At the r2SCAN meta-GGA level, Pb2OClF [Cmme] (at 300 K) shows a cubic force at classical thermal amplitudes (% of harmonic) of 20, a percent 4-phonon contribution to τ⁻¹ of heat-carrying phonons of 14 and a 100 × κC/(κP + κC) of 14.

At the r2SCAN meta-GGA level, Al₈Mo₃ [C2/m, monoclinic] (temperature: 300 K) shows a cubic force at classical thermal amplitudes (% of harmonic) of 12, a percent 4-phonon contribution to τ⁻¹ of heat-carrying phonons of 3 and a 100 × κC/(κP + κC) of 3.

According to r2SCAN+U, Mg₂MnO₄Zn [I4̄2m, tetragonal] (temperature: 300 K) has a cubic force at classical thermal amplitudes (% of harmonic) of 20, a percent 4-phonon contribution to τ⁻¹ of heat-carrying phonons of 7 and a 100 × κC/(κP + κC) of 1.

At the r2SCAN meta-GGA level, NbO₅Ta [Cc, monoclinic] (temperature: 300 K) shows a cubic force at classical thermal amplitudes (% of harmonic) of 14, a percent 4-phonon contribution to τ⁻¹ of heat-carrying phonons of 10 and a 100 × κC/(κP + κC) of 19.